Crystal & Space group & Case & Functional & Result \\
\hline
Ag6SiF12 & R-3 & - & r²SCAN & V$_{zz}$(Ag) 3.10 ×10²¹ V/m²; silver electric field gradient (EFG) asymmetry parameter 0.34; V$_{zz}$(Si) 0.13 ×10²¹ V/m²; silicon electric field gradient (EFG) asymmetry parameter 0.00 \\
LaRu2Zn2B & P4/mmm & - & r²SCAN & formation energy from the elements -0.42 eV per atom \\
Ba$_{8}$AgZn$_{2}$ & C2/m & - & r²SCAN & mean net atomic charge of Ba from Bader analysis 0.70 e; mean net atomic charge of Ag from Bader analysis -1.90 e; mean net atomic charge of Zn from Bader analysis -1.85 e \\
Al$_{3}$PAs$_{2}$ & I$\bar{4}$m2 & - & GGA-PBEsol & c$_{13}$ 58.24 GPa; c$_{33}$ 113.7 GPa; c$_{44}$ 53.69 GPa; Poisson's ratio (Hill) 0.272; Vickers hardness predicted by an empirical model 6.253 GPa; isotropic aggregate V$_{P}$ 6.346 km s⁻¹ \\
Na3VO4 & I-42m & - & DD-r2SCANH & calculated energy gap 7.98 eV \\
C$_{24}$H$_{32}$N$_{10}$O$_{10}$Zn & P$\bar{1}$ & - & r2SCAN+rVV10 & V$_{zz}$(Zn) 3.92 ×10²¹ V/m²; zinc electric field gradient (EFG) asymmetry parameter 0.82; Zn quadrupolar coupling constant C$_{Q}$ (absolute value) 11.6 MHz; highest ν$_{NQR}$(Zn) 3.15 MHz \\
YSi$_{2}$ & P6/mmm & -0.8% uniaxial strain along [0001] & HSE & D(E) averaged from about 0.2 eV below to about 0.2 eV above E$_{F}$ 0.572 states/eV per atom; average electron speed at the Fermi level 6.833 10⁵ m/s; strain energy per atom 0.360 meV atom⁻¹; longitudinal stress in uniaxial tension (+) or compression (−) -0.770 GPa \\
LaPd$_{15}$Bi$_{4}$ & P4/mmm & - & r²SCAN & unscreened intraband plasma energy 3.02 eV; lowest unscreened intraband plasma energy over electric-field directions 1.69 eV; first (lowest) plasmon energy 19.74 eV; quasi-static Q$_{LSPR}$ (−ε$_{1}$/ε$_{2}$) at 633 nm 0.14; solar-weighted absorptance of an optically thick sample 40 %; visible light transmittance of a 10 nm film 17 % \\